Computed values

Calculations on orthorhombic ZnBa2O3 [Cmc21, no. 36] with PET-OMat-S (machine-learned potential) (remark: without LO-TO splitting) yield a highest phonon wavenumber at q = 0 (without LO–TO splitting) of 589 1/cm.
Calculations on orthorhombic Ga4MnY [Cmcm, no. 63] with r2SCAN meta-GGA yield a net magnetization of 0.00 μB per atom.
With TM, we obtain for TaMoSi4C6 [P3m1] a cell volume per atom of 11.3 Å³/atom.
Calculations on tetragonal UBaRbO4 [I4mm, no. 107] with HSE06 hybrid DFT yield a largest absolute integrated magnetization in any U atomic sphere of 0.85 μB.